Simulation summary

Mo14WNb [P4/mmm] by r²SCAN → number of electrons in occupied 4d states per Nb atom 4.1, centre of gravity of the occupied Nb 4d states with respect to the Fermi energy -2.68 eV, number of electrons in occupied 5d states per W atom 4.8, centre of gravity of the occupied W 5d states with respect to the Fermi energy -3.01 eV, number of electrons in occupied 4d states per Mo atom 5.2, centre of gravity of the occupied Mo 4d states with respect to the Fermi energy -2.89 eV
BaP10 [Cmc2_1], (010) slab, terminated by BaP over 2 P by r²SCAN → surface relaxation Δz of the outer P atoms (relative to the slab center, outward positive) 0.00 angstrom, surface relaxation Δz of the outer Ba atoms (relative to the slab center, outward positive) -0.33 angstrom
Pt2TaMg [P4/mmm], (110) slab, 12.1 Å film by HISS+SOC → calculated electronic band gap 0.00 eV
CrAl2 [Pnma] by r²SCAN → number of electrons in occupied 3d states per Cr atom 5.2, centre of gravity of the occupied Cr 3d states with respect to the Fermi energy -1.97 eV, number of electrons in occupied 3p states per Al atom 2.2, centre of gravity of the occupied Al 3p states with respect to the Fermi energy -3.94 eV
SnCdK2S4 [I-42m], (001) slab, 6.7 Å film by r2SCAN+D3(BJ) → surface energy γ 0.91 J/m^2
SrZnGaAl2 [I4mm] by r²SCAN → zz component of the Sr electric-field-gradient tensor in its principal axis system 2.24 ×10²¹ V/m², EFG asymmetry parameter η at the Sr site 0.00, Sr quadrupolar coupling magnitude 16.5 MHz, max. NQR freq. (Sr) 2.76 MHz, zz component of the Zn electric-field-gradient tensor in its principal axis system -2.00 ×10²¹ V/m², EFG asymmetry parameter η at the Zn site 0.00
InBiF4 [I4_1/amd] by r²SCAN → conduction-band density-of-states effective mass 1.1 mₑ, N_C (300 K) 2.9e+19 cm⁻³, gap to the next-higher conduction band 0.00 eV, m_h* 3.1 mₑ, effective hole mass for density of states calculations 3.1 mₑ, N_v at 300 K 1.4e+20 cm⁻³
BaCaBO3F [Cm], electrons by HSE06 + spin-orbit coupling → absolute Seebeck coefficient S(T = 300 K) at doping level N = 1e+18 cm⁻³ -414 uV/K, absolute Seebeck coefficient S(T = 300 K) at doping level N = 1e+19 cm⁻³ -222 uV/K, absolute Seebeck coefficient S(T = 300 K) at doping level N = 1e+20 cm⁻³ -73 uV/K
CaRh2In3 [Cmcm] by r²SCAN → volume-normalised absorption cross-section of a small spherical particle in water over 400–700 nm 23 μm²/μm³, volume-normalised absorption cross-section of a small spherical particle in water over 700–1350 nm 7.0 μm²/μm³
amorphous Si–N–H (64 at.% Si, 31 at.% N and 5 at.% H, 2.608 g/cc) by r2SCAN+rVV10 (remark: a learned potential made the glass) → vibrational specific heat (harmonic, T = 500 K) 0.920 J g⁻¹ K⁻¹, vibrational specific heat (harmonic, T = 600 K) 0.968 J g⁻¹ K⁻¹
Y6AsTe5 [C2/m] by r2SCAN+rVV10 (remark: metallic, and in good metals electrons carry most of the heat) → K/μ 2.03, compressional wave velocity 4.24 km/s, transverse wave speed c_T 2.31 km/s, mean sound velocity v_m 2.58 km/s, θ_D 252 K, amorphous limit of the lattice thermal conductivity 0.53 W/mK
PtCo2Mn [P4/mmm] by GGA-PBEsol → lowest zone-center optical phonon frequency (negative if imaginary) 161.2 cm⁻¹
SnGa4Pd3Ca2 [P-4m2] by r²SCAN → zz component of the Ca electric-field-gradient tensor in its principal axis system 1.62 ×10²¹ V/m², EFG asymmetry parameter η at the Ca site 0.23, Ca quadrupolar coupling magnitude 1.60 MHz, max. NQR freq. (Ca) 0.340 MHz, zz component of the Sn electric-field-gradient tensor in its principal axis system -6.84 ×10²¹ V/m², EFG asymmetry parameter η at the Sn site 0.00
FeMg2B6 [Pbam] by r²SCAN → Fe 3d contribution to N(E_F) in states per eV per Fe atom 0.76, B 2p contribution to N(E_F) in states per eV per B atom 0.16
anti-anatase-structured Mo2N(001) with a CuZn(110) overlayer by r2SCAN+rVV10 → work of separation W_sep 2.77 J/m^2, work of adhesion W_ad (at most 2γ_metal) 2.77 J/m^2, Young–Dupré contact angle 44 degrees, vertical distance across the interface 2.27 angstrom
Cd8HgMg7Te4Se12 [P1] by HSEsol → volume 28.5 Å³ per atom